Simulation summary

## MgAuAs [P63/mmc]
r2SCAN results
unit cell volume: 118.6 Å³
number of atoms in the cell: 6

## Cs4Ag2Ca2F11 [P4mm]
HSE06 results
unit cell volume (Z = 1): 384.4 Å³